r2SCAN meta-GGA gives W₆GeSi (P4mm) a total spin moment per formula unit of 0.00 μB. r2SCAN+rVV10 predicts that Mg2CdBi2 (P2/m) has a net magnetic moment per f.u. of 0.00 μB. SCAN predicts that NbFeIr₆ (P-6m2) (remark: not the ground state) has a magnetic moment of 3.29 μB per formula unit. r2SCAN+rVV10 predicts that Cs₅AuI₄ (C2/m) has a total magnetic moment per formula unit of 0.00 μB. PBEsol+U+SOC predicts that DyTi2Co2 (I4/mmm) (remark: another spin order may be lower) has a magnetic moment of 5.15 μB/formula unit. HSE06 hybrid DFT gives ErOF (R-3m) (remark: other calculations of this phase find no net moment) a net magnetic moment of 3.0 μB per formula unit. HSE06+D3 predicts that NbSeBr (R3m) has a net moment per formula unit of 0.00 μB. r2SCAN meta-GGA predicts that Hf₄Mo₃Al₅ (P-6m2) has a magnetic moment of 0.00 μB/formula unit. GGA-PBEsol predicts that Mn₃Ag₁₁ (C2/m) (remark: another spin order may be lower) has a M_tot of 12.31 μB per formula unit. DFT-LDA gives PtCo₄Pd (P3m1) (remark: another spin order may be lower) a total spin moment of 7.43 μB per formula unit. r2SCAN meta-GGA gives Ge₃WN₆ (P3m1) a M_tot of 0.00 μB per formula unit. r2SCAN meta-GGA gives TlAg₂O₃ (C2/m) a magnetic moment per formula unit of 0.00 μB. HSE06 hybrid DFT predicts that NaPS₃ (Cm) has a magnetic moment of 0.00 μB per formula unit. r2SCAN meta-GGA predicts that Co₂Ni₂H (P-3m1) has a total magnetic moment of 4.96 μB/formula unit. r2SCAN meta-GGA predicts that MnVO₃ (Cc) has a magnetic moment of 0.00 μB per formula unit. r2SCAN+rVV10 predicts that BaHfN2 (P21/c) has a magnetic moment per formula unit of 0.00 μB.